formula; symmetry; theory; remark; result
MgFe2O4; Cmcm; rigid-ion Morse (force field); -; "volume of the unit cell 260.9 Å³; number of atoms in the cell 28; volume per atom 9.319 Å³"
Li2MgPbSe4; I-4; HSE06; -; "volume of the unit cell 423.6 Å³; number of formula units Z 2"
CsRbClBr; P4/mmm; PBE+D3; -; "volume of the unit cell 180.6 Å³; number of formula units Z 1; volume per atom 45.16 Å³"
Y2Te3; Fddd; r2SCAN; -; volume of the unit cell (80 atoms) 2833 Å³
BiSbS4; P-1; PET-OMAD-S+D3(BJ) (machine-learned potential); -; "volume of the unit cell (Z = 2) 256.6 Å³; volume per atom 21.38 Å³"
Fe3Ni2; R-3m; WC; -; volume of the unit cell (hexagonal axes, Z = 3) 167.1 Å³
CaHgO2; R-3m; LDA; -; volume of the unit cell (hexagonal axes, 12 atoms) 195.2 Å³
Pb3Sn2S3Te2; Cm; PBEsol; -; "volume of the unit cell 554.0 Å³; number of atoms in the cell 20; volume per atom 27.70 Å³"
LiNiPaS3; P2_1/m; r2SCAN; -; volume of the unit cell (12 atoms) 217.8 Å³
Ga2Te2S; Imm2; r2SCAN+rVV10; -; "volume of the unit cell 283.1 Å³; number of formula units Z 2"
Cs2MoCdF6; Fm-3m; MACE-MPA-0 (machine-learned potential); -; volume of the unit cell (40 atoms) 833.9 Å³
CdZn3Se3Te; P3m1; WC; -; "volume of the unit cell (8 atoms) 200.0 Å³; volume per atom 25.00 Å³"
V3Nb3Ir2; R32; MACE-MPA-0 (machine-learned potential); -; volume of the unit cell (hexagonal axes, Z = 3) 367.7 Å³
C3Si; Pmma; Tersoff (force field); doubtful: it relaxed to a cell whose proportions differ from the given one's by over 8%; "volume of the unit cell 70.08 Å³; number of formula units Z 2; volume per atom 8.761 Å³"
SrBe2P2; I4/mmm; SOGGA11; -; "volume of the unit cell (Z = 2) 176.7 Å³; volume per atom 17.67 Å³"
Hg16Cd15AuO16Se16; P1; r2SCAN; -; volume of the unit cell (64 atoms) 1373 Å³